Simulation summary

Task: estimate the r2SCAN meta-GGA result for Ba3AlAs3 in Cmce.
Answer: cell volume 1844 Å³, number of atoms in the cell 56 and volume per atom 32.93 Å³

Q: What does r2SCAN+rVV10 give for KPdO2(NO3) in P3?
A: The cell volume V is 324.2 Å³ and the number of atoms in the cell is 24.

Q: What does DFT (PBE) give for CsCl-type KCl?
A: The unit cell volume is 56.30 Å³ and the number of formula units Z is 1.

Q: What does DFT (PBEsol) give for BaMgSbF in P4/nmm, #129?
A: The volume of the conventional unit cell is 201.6 Å³, the number of formula units Z is 2 and the volume per atom is 25.20 Å³.